Computed values

vdW-DF2 gives CaF2-type nickel disilicide (uniaxial strain ε = +2% along [110]) a lowest optical phonon frequency at Γ (imaginary shown as negative) of 247.6 cm-1.